DFT results

compound; symmetry; case; method; directionally averaged tensile surface stress [N/m]
hexagonal La₂PdSb₂(10-10) surface; P6₃mc; terminated by Sb (out of La₂Sb) over 2 La (out of La₂Sb) and Pd₂Sb₂; r²SCAN+rVV10; 0.6
orthorhombic Pd₄Si(001) surface; Cmmm; terminated by a half layer of Pd over Pd₂Si; r2SCAN; 1.5
monoclinic Ca₂Ir₂Si(11-1) surface; C2/c; terminated by Ca over Si; r2SCAN; 0.9
Sc5Te2; Cmcm; (001) surface, ending in Sc5Te2 over Sc5Te2; r2SCAN; 1.9
Mo3CoB3; Cmcm; (130) surface, ending in 2 B over Mo2B; r2SCAN; 3.8
tetragonal HfMg₃Sc₄(104) surface; P4/mmm; terminated by HfMg3Sc4 over HfMg3Sc4; r2SCAN; 0.6
CrB4; Pnnm; (010) surface, ending in B over B and Cr; r2SCAN; 4.7
GdZnTl; P63/mmc; (10-11) surface, ending in half a plane of Gd over Zn; r2SCAN; 0.7
trigonal AlBiIrO₆(10-10) surface; P-31c; terminated by Al (out of AlIr) over a half layer of O, a half layer of O, Ir (out of AlIr) and Bi₂O₄; r2SCAN; 0.0
GeS; P4/nmm; (100) surface, ending in half a plane of GeS over GeS; r²SCAN+rVV10; 0.2
L10 FePd; P4/mmm; (100) surface, ending in half a plane of Fe over Pd; r2SCAN; 1.6
monoclinic Fe₁₀Si(010) surface; C2/m; terminated by Fe₁₀Si over Fe₁₀Si; r2SCAN; 1.6